Calculated properties

r2SCAN+rVV10 predicts that 1T-CrSe2 has a ΔHf of -0.65 eV/atom.
r2SCAN meta-GGA predicts that trigonal ZnAgYF6 in P-31c has a NN Zn–F separation of 2.04 Å, a NN Y–F separation of 2.19 Å and a NN Ag–F separation of 2.47 Å.
r2SCAN+U predicts that Cs2Mn(SO4)F3 in P21/c has a total magnetic moment per atom of 0.00 Bohr magnetons per atom.
r2SCAN+rVV10 with HSE06 band edges gives monolayer PtTeS stacked on monolayer MoS2 a conduction band offset Ec(PtTeS) − Ec(MoS2) of -1.07 eV.
r2SCAN+rVV10 with HSE06 band edges predicts that monoclinic SnHgCu2Te2Se2 in C2 has a Fermi-level limit for hole doping measured upward from the top of the valence band of -0.07 eV and an n-type pinning energy below the conduction band minimum of -0.04 eV.
r2SCAN+U+rVV10 gives monoclinic Mn2CuCs3Cl9 in C2/m an electron effective mass perpendicular to the ab plane of 0.54 m₀, an electron effective mass me* along the b direction of 0.70 m₀ and an effective electron mass in the a direction of 4.2 m₀.
r2SCAN meta-GGA gives Y2NiRu in Fm-3m a bulk modulus B0 of 100 GPa.
r2SCAN+U predicts that rhombohedral Ac3CeO6 in R-3 has a NN Ce–O separation of 2.39 Å and a NN Ac–O separation of 2.48 Å.
r2SCAN+rVV10 predicts that rhombohedral Y8Ge3SbTe4 in R-3m has a ΔHf of -1.47 eV/atom.
r2SCAN+rVV10 predicts that rhombohedral Ce3NaCs4Se8 in R-3m has a ΔHf of -1.78 eV/atom.
r2SCAN meta-GGA gives monoclinic CsLiSO3·2H2O in Cm a position of the strongest Raman peak of 3435 1/cm, an area percentage of the strongest Raman peak of 19, a scattering efficiency of the strongest Raman-active phonon of 39 ×10⁻⁹ per cm per sr, a differential Raman cross section per unit volume summed over all lines of 210 ×10⁻⁹ per cm per sr and a Tr(ε∞)/3 of 2.39.
DFT (PBEsol) gives Ca4Sn2SeS7 in Pm a CBM effective mass of 0.31 m₀.
r2SCAN+U predicts that trigonal V2CaRb3F9 in P-3m1 has a principal component of the electric field gradient at the calcium site of -0.34 ×10²¹ V/m², a ηQ(Ca) of 0.00, an unsigned quadrupole coupling constant (QCC) of Ca of 0.337 MHz, a highest Ca NQR frequency of 0.072 MHz, a principal component of the electric field gradient at the vanadium site of 0.041 ×10²¹ V/m² and a ηQ(V) of 0.00.
r2SCAN meta-GGA gives half-Heusler PdHoSb a NN Ho–Pd separation of 2.83 Å and a NN Pd–Sb separation of 2.83 Å.
r2SCAN meta-GGA predicts that monoclinic MoTbO4F in P21/c has a bulk modulus B0 of 92 GPa.
HSE06 hybrid DFT predicts that triclinic CrNa2Cl2F2 in P-1 has a calculated minimum direct energy gap of 3.81 eV.
r2SCAN+rVV10 gives hexagonal Ti(10-11) on a tetragonal Cu2ZnSiTe4(103) substrate a minimum atom–atom distance between film and substrate of 2.53 Å and a potential step due to the interface dipole of -1.32 eV.
r2SCAN meta-GGA predicts that monoclinic Cu7Pt5 in P2 has an average QTAIM atomic volume of Pt of 16.8 Å3 and an average QTAIM atomic volume of Cu of 10.7 Å3.
r2SCAN+U shifted to the HSE06 gap predicts that monoclinic V3SrO8 in C2/m has a calculated optical absorption onset relative to Eg of 0.35 eV, a threshold energy for direct absorption of 10 per micrometer of 4.31 eV, a direct-transition absorption coefficient α(589 nm) of 0.00 per μm and an ideal PCE at 0.5 μm absorber thickness (direct transitions only) of 3.7 %.
r2SCAN + spin-orbit coupling gives tetragonal AlAgSe2 in P-4m2 an intrinsic a-axis conductivity per unit relaxation time (σa/τ) at T = 900 K of 0.0029 ×10¹⁸ per Ω m s and a σcc/τ at zero doping and T = 900 K of 0.0021 ×10¹⁸ per Ω m s.
r2SCAN-L gives a Ru_Ag center in α′-InAg3 in Pm-3m (1 of 24 replaced) a density of electronic states g(E) within roughly 0.4 eV on either side of the Fermi level of 0.379 states/eV per atom.
r2SCAN meta-GGA gives Co7Al in Fm-3m a mass per unit volume of 8.21 g/cm³, a cohesion energy of 4.65 eV/atom and a DOS(EF) of 0.72 per eV per atom.
r2SCAN meta-GGA predicts that tetragonal SnZn4La2Ge3 in P-4m2 has a Bader partial charge averaged over La sites of 1.52 e, a Bader partial charge averaged over Zn sites of -0.02 e, a Bader partial charge averaged over Sn sites of -0.45 e and a Bader partial charge averaged over Ge sites of -0.84 e.
HSE06 hybrid DFT gives cubic Gd2Ge2O7 an ion-clamped dielectric constant of 4.06, a n of 2.01, an optical anisotropy Δn of 0.000, a reflectivity below the band gap of 0.113 and an optical polarizability of 15.1 Å³ per formula unit. Experimentally, Gd2Ge2O7 (phase not stated) has a refractive index of 1.922.